Simulation summary

With r2SCAN+rVV10, we obtain for B1 CdTe a real part of the relative permittivity at 633 nm of 18 and an ε2 at 633 nm of 2.7.
Calculations on Li2InSbBr6 (space group R-3) with r2SCAN+rVV10 shifted to the HSE06 gap yield a RI (long-wavelength limit) of 2.19, an electronic dielectric constant of 4.78, a RI at 589 nm of 2.39, a zero-frequency electronic birefringence Δn(0) of 0.054, a birefringence at a wavelength of 589 nm of 0.078 and a photon energy at which the direct absorption coefficient reaches 1 μm⁻¹ of 2.55 eV.
With HSE06, we obtain for Cs2Mg3F8 (space group C2/m, no. 12) a theoretical bandgap of 8.0 eV.
With r²SCAN, we obtain for Ba3In4O9 (space group R32) a K/G of 2.52, a longitudinal sound velocity of 5.20 km s⁻¹, a sound velocity vT (shear mode) of 2.65 km s⁻¹, an average sound velocity of 2.97 km s⁻¹, a T_Debye of 355 K and an amorphous limit of the lattice thermal conductivity of 0.94 W m⁻¹ K⁻¹.
With r²SCAN, we obtain for Au7Zn5 (space group C2/m, no. 12) a Bader volume averaged over Au sites of 19.3 Å^3 and a Bader volume averaged over Zn sites of 11.9 Å^3.
Calculations on BiInO3 (space group Pnma, no. 62) with r²SCAN yield an a-axis thermal pressure coefficient at room temperature of 2.5 MPa/K, a b-axis thermal pressure coefficient at room temperature of 3.6 MPa/K and a compressive thermal stress along c per unit temperature rise in a fixed cell at room temperature of 3.8 MPa/K.
With r2SCAN+rVV10 shifted to the HSE06 gap, we obtain for BeICl (space group C2/m) a RI (long-wavelength limit) of 1.83, an electronic dielectric constant of 3.36, a RI at 589 nm of 1.87, a zero-frequency electronic birefringence Δn(0) of 0.130, a birefringence at a wavelength of 589 nm of 0.145 and a constringence of 35.
With r²SCAN, we obtain for Nb6VSn (space group Pm-3, no. 200) a Bader volume averaged over Nb sites of 17.8 Å^3, a Bader volume averaged over V sites of 14.2 Å^3 and a Bader volume averaged over Sn sites of 22.5 Å^3.
Calculations on NaPa(AsO4)2 (space group I-4m2, no. 119) with r²SCAN yield an average Na Bader charge of 0.90 e, an average Pa Bader charge of 3.13 e, an average As Bader charge of 2.84 e and an average O Bader charge of -1.21 e.
With r²SCAN, we obtain for Pt2Cu2Au3 (space group P-1, no. 2) an E_f of 0.0 eV/atom.
Calculations on C14H20CoCuN4O12 (space group P-1) with r2SCAN+rVV10 yield a conduction-band density-of-states effective mass of 4.8 m_e, a conduction band effective density of states Nc at room temperature of 2.6e+20 cm^-3, an energy offset of the next same-spin conduction band of 0.07 eV, an E_CBM(opposite spin) − E_CBM of 0.08 eV, a hole effective mass of 21 m_e and a mh* (DOS) of 11 m_e.
With r²SCAN, we obtain for Zr6Co5Cu (space group Immm) an intraband plasma frequency of 4.16 eV, a vF,rms of 4.55 ×10⁵ m/s, an interconnect figure of merit ρλ of 13.9 ×10⁻¹⁶ Ω m², a lowest free-carrier plasma energy of 4.07 eV, a maximum Drude plasma frequency of 4.21 eV and a figure of merit ρλ along the optimal transport axis of 13.4 ×10⁻¹⁶ Ω m².
Calculations on Ru5Ge (space group P2/m) (+2% uniaxial strain along [010], other dimensions held) with HSE06 yield a lowest ω_opt(Γ) (< 0 if imaginary) of -39.88 cm⁻¹.
Calculations on Ag2SbAsS4 (space group Imma, no. 74) with r²SCAN yield a K/G of 3.12, a longitudinal sound velocity of 4.39 km s⁻¹, a sound velocity vT (shear mode) of 2.08 km s⁻¹, an average sound velocity of 2.34 km s⁻¹, a T_Debye of 256 K and an amorphous limit of the lattice thermal conductivity of 0.64 W m⁻¹ K⁻¹.
With r²SCAN, we obtain for Ba3AuGa (space group Fmmm, no. 69) an intraband plasma frequency of 2.63 eV, a vF,rms of 3.37 ×10⁵ m/s, an interconnect figure of merit ρλ of 25.8 ×10⁻¹⁶ Ω m², a lowest free-carrier plasma energy of 1.71 eV, a maximum Drude plasma frequency of 3.39 eV and a figure of merit ρλ along the optimal transport axis of 15.9 ×10⁻¹⁶ Ω m².
Calculations on LaSnTe3 (space group P-31m, no. 162) with MACE-MPA-0+D3(BJ) (machine-learned potential) yield an elastic tensor component C44 of 13.63 GPa and an isotropic Poisson ratio (VRH) of 0.282.
With a photodiode's simulation (drift-diffusion, with HSE06's gap and AMSET on r2SCAN's bands), we obtain for TlGaAl2As4 (space group I-42m, no. 121) (wavelength: 630, thickness: 600, diameter: 10, bias: 0.5, gap: HSE06, bands: semilocal) a photodiode 3 dB bandwidth of 71.93 GHz, a quantum efficiency at a wavelength of 630 nm of 99 %, a product of 3 dB bandwidth and QE of 71.02 GHz and a photodiode saturation current density of 10048.5 A/cm².
With HSE06, we obtain for Na4Cd3Se5 (space group Pnma, no. 62) a theoretical lowest direct bandgap of 2.02 eV, a theoretical energy gap including spin-orbit interaction of 1.91 eV and a theoretical min. direct gap (incl. SOC) of 1.91 eV.
With RPA, on RPBE's structures, we obtain for the (001) surface of Pt5AgSi (space group P4/mmm) a ΔE_H* (RPA) of -0.42 eV, an adsorption energy of CO in the random phase approximation of -1.54 eV and an adsorption energy difference (H minus CO) in the random phase approximation of 1.12 eV.
Calculations on SrPdGa (space group P-6m2) with r²SCAN yield a first-neighbor distance r(Pd–Ga) of 2.51 Å and a first-neighbor distance r(Sr–Pd) of 3.37 Å.
With r²SCAN, we obtain for Na2ZrS3 (space group C2/m, no. 12) an energy above the convex hull of 0.0 meV per atom, an E_coh of 4.50 eV/atom and a theoretical density of 3.07 g/cm³.
With PET-OMat-S (machine-learned potential), we obtain for CuGa5Te8 (space group P-42m, no. 111) an E_f of -0.3 eV/atom.
Calculations on Ga3PSe3 (space group Pmn21, no. 31) (calculated at 300 K) with r²SCAN yield a median mean free path Λ of thermal energy carriers of 65 nm, a median group speed of heat-conducting phonon modes of 1.9 km s⁻¹ and a median τ of heat-carrying phonons of 33 ps.
Calculations on an O substitutional on N (ON) in La2NBr2F (space group Ibam, no. 72) with r2SCAN with HSE06 band edges (remark: further charges may be stable) yield an unpaired electron count at charge +1 of 0.00 and an unpaired electron count at charge 0 of 1.